Simulation summary

crystal & space group & system & method & cleavage energy [J/m2] \\
\hline
ordered GaTe$_{0.5}$Se$_{0.5}$ & #62 & two-dimensional crystal, number of layers: 1 & HSE06+D3 & 0.17 \\
InSbS4 & P2/m & sheet, 3 layers & r²SCAN+rVV10 & 0.29 \\
CoTeI & #12 & two-dimensional crystal, layer count 2 & LDA & 0.21 \\
HfSeTe & #6 & two-dimensional crystal, number of layers: 1 & r²SCAN+D3(BJ) & 0.34 \\
Mo$_3$Re$_2$S$_7$Te$_3$ & #8 & two-dimensional crystal, layer count 2 & rVV10 & 0.51 \\
AcSbOSe$_2$ & #129 & two-dimensional crystal, number of layers: 1 & r²SCAN+D3(BJ) & 0.53 \\
BaBi$_2$O$_4$ & #166 & two-dimensional crystal, layer count 2 & rVV10 & 0.43 \\
Sr2TeBr2 & R-3m & sheet, 3 layers & r²SCAN+D3(BJ) & 0.17 \\
Sn$_2$TeS$_6$ & #162 & two-dimensional crystal, layer count 4 & rVV10 & 0.36 \\
MgGe$_2$I$_6$ & #12 & two-dimensional crystal, layer count 2 & rVV10 & 0.28 \\
WMoSSe$_3$ & #11 & two-dimensional crystal, number of layers: 1 & r²SCAN+D3(BJ) & 0.44 \\
Bi2Sb4S4Te5 & Cm & sheet, 1 layer & rVV10 & 0.39 \\